At the r2SCAN+rVV10 level, Ba4AsP2 (I-42d) shows a modulus of the arsenic nuclear quadrupole coupling e²Qq/h of 6.67 MHz, a max. NQR freq. (As) of 3.34 MHz, a main component Vzz of the EFG tensor at P of -0.83 ×10²¹ V/m² and an asymmetry parameter of the electric field gradient at P of 0.52.
According to r2SCAN+U, Cs2PuBr2Cl4 (I4/mmm, No. 139) has a modulus of the bromine nuclear quadrupole coupling e²Qq/h of 71.4 MHz, a max. NQR freq. (Br) of 35.8 MHz, a main component Vzz of the EFG tensor at Cl of 3.92 ×10²¹ V/m², an asymmetry parameter of the electric field gradient at Cl of 0.11, a modulus of the chlorine nuclear quadrupole coupling e²Qq/h of 7.74 MHz and a max. NQR freq. (Cl) of 3.88 MHz.
According to r2SCAN, Zr2TaZn (Pmmm, No. 47) has a modulus of the tantalum nuclear quadrupole coupling e²Qq/h of 1346 MHz, a max. NQR freq. (Ta) of 267 MHz, a main component Vzz of the EFG tensor at Zn of 4.24 ×10²¹ V/m², an asymmetry parameter of the electric field gradient at Zn of 0.60, a modulus of the zinc nuclear quadrupole coupling e²Qq/h of 12.5 MHz and a max. NQR freq. (Zn) of 3.54 MHz.
At the r2SCAN level, Ca2HfPt4Si3 (P-4m2, No. 115) shows a modulus of the hafnium nuclear quadrupole coupling e²Qq/h of 579 MHz and a max. NQR freq. (Hf) of 124 MHz.
At the r2SCAN level, MnRu2Ir5 (I4/mmm, No. 139) shows a modulus of the ruthenium nuclear quadrupole coupling e²Qq/h of 10.2 MHz and a max. NQR freq. (Ru) of 3.07 MHz.
At the r2SCAN level, Ba4InBi (C2/c, No. 15) shows a modulus of the bismuth nuclear quadrupole coupling e²Qq/h of 163 MHz and a max. NQR freq. (Bi) of 26.7 MHz.
At the r2SCAN level, Mg2Ir2PdZn5 (P4/mbm, No. 127) shows a modulus of the palladium nuclear quadrupole coupling e²Qq/h of 24.7 MHz and a max. NQR freq. (Pd) of 7.40 MHz.
At the r2SCAN level, SrCuMn2Se4 (Cmcm) shows a modulus of the copper nuclear quadrupole coupling e²Qq/h of 14.1 MHz, a max. NQR freq. (Cu) of 8.00 MHz, a main component Vzz of the EFG tensor at Mn of 0.51 ×10²¹ V/m², an asymmetry parameter of the electric field gradient at Mn of 0.10, a modulus of the manganese nuclear quadrupole coupling e²Qq/h of 4.04 MHz and a max. NQR freq. (Mn) of 1.21 MHz.
According to r2SCAN, La6RuRhIn2 (R-3, No. 148) has a modulus of the indium nuclear quadrupole coupling e²Qq/h of 45.5 MHz and a max. NQR freq. (In) of 7.59 MHz.
According to r2SCAN, Ca2CoCu3Ge4 (P-4m2, No. 115) has a modulus of the cobalt nuclear quadrupole coupling e²Qq/h of 16.5 MHz and a max. NQR freq. (Co) of 3.55 MHz.
According to r2SCAN+U, Sr3Cr2HfO9 (C2, No. 5) has a modulus of the hafnium nuclear quadrupole coupling e²Qq/h of 322 MHz and a max. NQR freq. (Hf) of 61.9 MHz.
At the r2SCAN level, Mg2Hf3Zn2 (Cmmm) shows a modulus of the zinc nuclear quadrupole coupling e²Qq/h of 4.45 MHz and a max. NQR freq. (Zn) of 1.33 MHz.
According to r2SCAN, CaScAl2 (P4/mmm, No. 123) has a modulus of the scandium nuclear quadrupole coupling e²Qq/h of 10.6 MHz, a max. NQR freq. (Sc) of 2.26 MHz, a main component Vzz of the EFG tensor at Al of -0.04 ×10²¹ V/m², an asymmetry parameter of the electric field gradient at Al of 0.00, a modulus of the aluminum nuclear quadrupole coupling e²Qq/h of 0.143 MHz and a max. NQR freq. (Al) of 0.043 MHz.
According to r2SCAN, SrMgAuSn2 (I-4m2) has a modulus of the magnesium nuclear quadrupole coupling e²Qq/h of 4.56 MHz, a max. NQR freq. (Mg) of 1.37 MHz, a main component Vzz of the EFG tensor at Sn of -15.4 ×10²¹ V/m² and an asymmetry parameter of the electric field gradient at Sn of 0.32.
At the r2SCAN+U level, CrVO4 (P2/c) shows a modulus of the vanadium nuclear quadrupole coupling e²Qq/h of 4.75 MHz and a max. NQR freq. (V) of 0.914 MHz.
According to r2SCAN, Sc3Cu3Sb4 (I-43d) has a modulus of the copper nuclear quadrupole coupling e²Qq/h of 4.87 MHz, a max. NQR freq. (Cu) of 2.44 MHz, a main component Vzz of the EFG tensor at Sb of -13.1 ×10²¹ V/m², an asymmetry parameter of the electric field gradient at Sb of 0.00, a modulus of the antimony nuclear quadrupole coupling e²Qq/h of 171 MHz and a max. NQR freq. (Sb) of 51.4 MHz.
At the r2SCAN level, Ca2MgIr4Sn3 (P-4m2, No. 115) shows a modulus of the magnesium nuclear quadrupole coupling e²Qq/h of 0.979 MHz and a max. NQR freq. (Mg) of 0.294 MHz.
According to r2SCAN, ScNiIrSi2 (I-4m2, No. 119) has a modulus of the nickel nuclear quadrupole coupling e²Qq/h of 2.01 MHz, a max. NQR freq. (Ni) of 1.01 MHz and a main component Vzz of the EFG tensor at Si of 1.22 ×10²¹ V/m².
At the r2SCAN level, ZrAuAl (P6_3mc, No. 186) shows a modulus of the aluminum nuclear quadrupole coupling e²Qq/h of 9.56 MHz and a max. NQR freq. (Al) of 2.87 MHz.
According to r2SCAN+rVV10, ordered Sr0.5Ca0.5Cu (R3m, No. 160) has a modulus of the calcium nuclear quadrupole coupling e²Qq/h of 0.054 MHz and a max. NQR freq. (Ca) of 0.012 MHz.
At the r2SCAN level, La2Ti2O5S2 (I4/mmm) shows a modulus of the titanium nuclear quadrupole coupling e²Qq/h of 11.6 MHz, a max. NQR freq. (Ti) of 2.49 MHz, a main component Vzz of the EFG tensor at S of 2.55 ×10²¹ V/m², an asymmetry parameter of the electric field gradient at S of 0.00, a modulus of the sulfur nuclear quadrupole coupling e²Qq/h of 4.28 MHz and a max. NQR freq. (S) of 2.14 MHz.
At the r2SCAN level, MgRuF6 (P-31c, No. 163) shows a modulus of the ruthenium nuclear quadrupole coupling e²Qq/h of 279 MHz, a max. NQR freq. (Ru) of 83.8 MHz, a main component Vzz of the EFG tensor at F of 14.9 ×10²¹ V/m² and an asymmetry parameter of the electric field gradient at F of 0.22.
According to r2SCAN, BaMnRhO6 (P312, No. 149) has a modulus of the oxygen nuclear quadrupole coupling e²Qq/h of 3.27 MHz and a max. NQR freq. (O) of 0.917 MHz.
According to r2SCAN, Sc2NiPt2 (Immm, No. 71) has a modulus of the nickel nuclear quadrupole coupling e²Qq/h of 18.3 MHz and a max. NQR freq. (Ni) of 9.19 MHz.
At the r2SCAN level, LaBS3 (C2/m, No. 12) shows a modulus of the boron nuclear quadrupole coupling e²Qq/h of 0.246 MHz and a max. NQR freq. (B) of 0.125 MHz.
According to r2SCAN, LaCoNi4 (Cmmm, No. 65) has a modulus of the cobalt nuclear quadrupole coupling e²Qq/h of 52.2 MHz and a max. NQR freq. (Co) of 11.0 MHz.
According to r2SCAN, VMnRu2 (P4/mmm, No. 123) has a modulus of the manganese nuclear quadrupole coupling e²Qq/h of 2.08 MHz, a max. NQR freq. (Mn) of 0.625 MHz, a main component Vzz of the EFG tensor at Ru of -2.46 ×10²¹ V/m², an asymmetry parameter of the electric field gradient at Ru of 0.65, a modulus of the ruthenium nuclear quadrupole coupling e²Qq/h of 27.4 MHz and a max. NQR freq. (Ru) of 7.67 MHz.
At the r2SCAN level, La2MgGe6 (C2/m) shows a modulus of the magnesium nuclear quadrupole coupling e²Qq/h of 8.34 MHz and a max. NQR freq. (Mg) of 2.40 MHz.
At the r2SCAN+U level, Ag2CuMnF8 (C2) shows a modulus of the manganese nuclear quadrupole coupling e²Qq/h of 32.0 MHz and a max. NQR freq. (Mn) of 9.14 MHz.
According to r2SCAN, NaMgAl(SO4)3 (R3c, No. 161) has a modulus of the magnesium nuclear quadrupole coupling e²Qq/h of 1.62 MHz, a max. NQR freq. (Mg) of 0.487 MHz, a main component Vzz of the EFG tensor at Al of -0.169 ×10²¹ V/m², an asymmetry parameter of the electric field gradient at Al of 0.00, a modulus of the aluminum nuclear quadrupole coupling e²Qq/h of 0.598 MHz and a max. NQR freq. (Al) of 0.179 MHz.
According to r2SCAN+rVV10, MnSbO2At (P2_1/m, No. 11) has a modulus of the antimony nuclear quadrupole coupling e²Qq/h of 338 MHz, a max. NQR freq. (Sb) of 96.7 MHz, a main component Vzz of the EFG tensor at At of 65.8 ×10²¹ V/m² and an asymmetry parameter of the electric field gradient at At of 0.41.
According to r2SCAN+U, TlYCu2F8 (I422) has a modulus of the copper nuclear quadrupole coupling e²Qq/h of 88.1 MHz, a max. NQR freq. (Cu) of 44.1 MHz, a main component Vzz of the EFG tensor at F of 9.29 ×10²¹ V/m² and an asymmetry parameter of the electric field gradient at F of 0.35.